{"compound": "NaAm3I8", "space_group": "R-3m, rhombohedral", "method": "r²SCAN+rVV10", "Am-site μ_spin magnitude (incl. SOC) [Bohr magnetons]": 6.30, "net spin magnetic moment including spin–orbit interaction [μB per formula unit]": 19.58}